Computed values

With r²SCAN+rVV10, we obtain for Sr2Cu2ZrS5 (space group C2/m) a magnetic moment of 0.00 μB per atom.
Calculations on HgMnGa4Se8 (space group C2) with r²SCAN+rVV10 yield an electron effective mass of 0.18 electron masses.
With r2SCAN meta-GGA, we obtain for intermetallic LaAg₄ZnAl₂ (space group R-3m) a mean Bader charge (La) of 1.54 e, a mean Bader charge (Ag) of -0.93 e, a mean Bader charge (Zn) of 0.31 e and a mean Bader charge (Al) of 0.94 e.
With MS2, we obtain for ThRhAs (thorium rhodium arsenide) (space group P-43m) a volume of 21.9 Å³ per atom.
Calculations on n-type carriers in t-hafnium oxide with PBEsol on HSE06 bands yield a density of states mass of all valleys at 300 K of 0.95 m_e, an effective density of states at 300 K of 2.3 ×10¹⁹ per cm³, a modelled Seebeck coefficient at 1e18 per cm3 at 300 K of -460 μV/K, a modelled highest power factor at 300 K of 3.2 μW/(cm K²), an electronic permittivity of 4.40 and a highest phonon energy of 91 meV.
With r2SCAN meta-GGA, we obtain for YSF (yttrium fluorosulfide) (space group R-3m) a field gradient Vzz (S) of 1.25 ×10²¹ V/m², a field gradient's asymmetry (S) of 0.00, a quadrupole coupling size (S) of 2.10 MHz, a highest NQR line (S) of 1.05 MHz, a field gradient Vzz (F) of -2.13 ×10²¹ V/m² and a field gradient's asymmetry (F) of 0.00.
Calculations on intermetallic Sc₅CoPd₄ (space group P4/mmm) with r2SCAN meta-GGA yield a reflectance (450 nm) of 35 %, a reflectance (550 nm) of 37 %, a reflectance (633 nm) of 49 % and a reflectance (650 nm) of 51 %.
With HSE06+SOC, we obtain for p-type transport in Na₂C₆O₄Br₂·4H₂O (space group P-1) a Seebeck coefficient at 300 K (doping 1e+18 per cm³) of 693 μV/K, a Seebeck coefficient at 300 K (doping 1e+19 per cm³) of 495 μV/K, a Seebeck coefficient at 300 K (doping 1e+20 per cm³) of 295 μV/K and a Seebeck coefficient at 300 K (doping 1e+21 per cm³) of 79 μV/K.
With r²SCAN+rVV10, we obtain for Sr₂MnHfSe₅ (strontium manganese hafnium selenide) (space group Cmc2₁) (at 300 K) a lattice thermal conductivity of 1.1 W/(m K), an isotopically pure lattice thermal conductivity of 1.1 W/(m K), a lattice thermal conductivity in 100 nm grains of 0.88 W/(m K), a lattice thermal diffusivity of 0.71 mm²/s, an isochoric heat capacity of 1.54 MJ/(m³ K) and a heat capacity weighted anharmonic linewidth percent of frequency of 2.6.
Calculations on Hf1 N2 O1 Zr1 (space group I4mm) with HSE06 hybrid DFT yield a lattice constant a of 3.985 Å, a lattice constant c of 10.93 Å, a density of 6.005 g/cm³, a mean distance to the nearest neighbour of 2.019 Å and a mean distance from Zr to its 5 nearest neighbours of 2.111 Å.
With r²SCAN+U, we obtain for C2 Fe1 K1 O6 (space group R-3) a distance to the next valence band of its spin of 0.06 eV.
With r2SCAN meta-GGA, we obtain for intermetallic Ca₂AgZn₂ (space group C2/c) an elastic constant (C46) of 0.2 GPa.